We ran PBEsol on V4RuCo (P4/mmm, #123) and found that its unit cell volume (6 atoms) is 87.96 Å³.
We ran HISS on NiRhHg3Mg (C2/m, #12) and found that its unit cell volume (Z = 2) is 238.4 Å³.
We ran r2SCAN on Sc2Ti2O7 (Fd-3m) and found that its unit cell volume (Z = 8) is 940.7 Å³.
We ran r2SCAN on AgIrCoTi (P4222, #93) (remark: doubtful) and found that its unit cell volume is 235.6 Å³ and its number of atoms in the cell is 16.
When RhFeMn2 (I-4m2, #119) is calculated with r2SCAN, the unit cell volume (8 atoms) is 108.3 Å³.
When Al2SrO4 (Fd-3m, #227) is calculated with r2SCAN, the unit cell volume is 648.8 Å³ and the number of formula units Z is 8.
When stannite Cu2ZnSiS4 (I-42m) is calculated with r2SCAN, the unit cell volume is 286.1 Å³ and the number of formula units Z is 2.
When Ti2CrH2 (I4/mmm) is calculated with HSE06, the unit cell volume (10 atoms) is 97.33 Å³.